First-principles data

* PdNaH3 in Pm-3m, cubic: r2SCAN meta-GGA average interband dielectric loss factor ε″ over the 800–2500 nm band 4.6
* VF5 (vanadium pentafluoride) in P212121, orthorhombic: r2SCAN with spin–orbit coupling SOC-induced valence-band spin splitting 10 meV, conduction band spin-splitting energy 1 meV